Task: estimate the r²SCAN result for hexagonal Ti10Sn3Sb3 in P-62m.
Answer: crystallographic density Dx 6.59 g/cm^3, decomposition energy (negative if stable) 18 meV atom⁻¹, atomization energy per atom 4.49 eV per atom and Fermi-level density of states 0.53 per eV per atom

Q: What does r2SCAN+rVV10 give for melt-quenched amorphous 30.7In2O3·39.2ZnO·30.1ZrO2 (remark: a learned potential made the glass)?
A: The mass density ρm is 6.14 g/cm^3.

Q: What does r²SCAN give for Sc3Rh4Sb3 in Imm2?
A: The crystallographic density Dx is 8.03 g/cm^3, the decomposition energy (negative if stable) is -39 meV atom⁻¹, the atomization energy per atom is 5.17 eV per atom and the Fermi-level density of states is 0.27 per eV per atom.

Q: What does r2SCAN+rVV10 give for amorphous Si89Zr11 oxynitride with 40% N (remark: a learned potential made the glass)?
A: The mass density ρm is 2.98 g/cm^3.

Task: estimate the r²SCAN result for orthorhombic Mg3Pt5B in Pmc21.
Answer: crystallographic density Dx 13.28 g/cm^3, decomposition energy (negative if stable) 40 meV atom⁻¹, atomization energy per atom 5.13 eV per atom and Fermi-level density of states 0.20 per eV per atom

Task: estimate the r²SCAN result for AgZn3 in Pmm2.
Answer: crystallographic density Dx 8.50 g/cm^3, decomposition energy (negative if stable) 8 meV atom⁻¹, atomization energy per atom 1.85 eV per atom and Fermi-level density of states 0.21 per eV per atom

Task: estimate the r²SCAN result for tetragonal BeSnP2 in I-42d.
Answer: crystallographic density Dx 3.96 g/cm^3, decomposition energy (negative if stable) 5 meV atom⁻¹ and atomization energy per atom 3.75 eV per atom

Q: What does HSE give for BaCa2O3 in Immm?
A: The crystallographic density Dx is 4.505 g/cm^3, the mean nearest-neighbour distance is 2.410 Å, the unit cell dimension a is 3.526 Å, the cell length b is 5.131 Å, the unit cell dimension c is 10.82 Å and the mean Ca-site bond distance (CN = 6) is 2.487 Å.

Q: What does r2SCAN+rVV10 give for melt-quenched amorphous Al0.5Si0.24Zr0.2Y0.06O1.028N0.462 (remark: a learned potential made the glass)?
A: The dens. is 3.759 g/cm^3, the modulus of elasticity is 150.928 GPa, the cation coordination number (mean) is 4.797, the average bond distance is 1.937 Å and the formation energy relative to the pure elements is -2.636 eV per atom.

Task: estimate the r²SCAN result for chalcopyrite ZnSnAs2 in I-42d.
Answer: crystallographic density Dx 5.481 g/cm^3, mean nearest-neighbour distance 2.505 Å, unit cell dimension a 5.864 Å, unit cell dimension c 11.77 Å and average distance from Zn to its 4 nearest neighbors 2.466 Å
In the lab, it shows a density of 5.533 g/cm³ (chalcopyrite, 298 K, X-ray) and a = 5.851, c = 11.704 Å (chalcopyrite, 298 K).

Task: estimate the r²SCAN result for monoclinic ScTiPt2 in P21/m.
Answer: crystallographic density Dx 11.57 g/cm^3, decomposition energy (negative if stable) 34 meV atom⁻¹, atomization energy per atom 6.15 eV per atom and Fermi-level density of states 0.82 per eV per atom

Task: estimate the r²SCAN result for orthorhombic VPd5Cu4 in Pmma (remark: elastically unstable).
Answer: crystallographic density Dx 10.3 g/cm^3

Task: estimate the r2SCAN+rVV10 result for monoclinic Ga3CrTe6 in C2/m.
Answer: crystallographic density Dx 5.69 g/cm^3, decomposition energy (negative if stable) 15 meV atom⁻¹ and atomization energy per atom 3.17 eV per atom

Q: What does r²SCAN give for NaPd3Hg5 in Aem2?
A: The crystallographic density Dx is 11.52 g/cm^3, the decomposition energy (negative if stable) is 18 meV atom⁻¹, the atomization energy per atom is 1.98 eV per atom and the Fermi-level density of states is 0.29 per eV per atom.

Q: What does r²SCAN give for Zr4Mn in I4/m?
A: The crystallographic density Dx is 6.60 g/cm^3, the decomposition energy (negative if stable) is 118 meV atom⁻¹, the atomization energy per atom is 5.13 eV per atom and the Fermi-level density of states is 1.17 per eV per atom.

Q: What does r2SCAN+rVV10 give for Ba8Sb5I in I-4?
A: The crystallographic density Dx is 5.29 g/cm^3, the decomposition energy (negative if stable) is -46 meV atom⁻¹ and the atomization energy per atom is 3.83 eV per atom.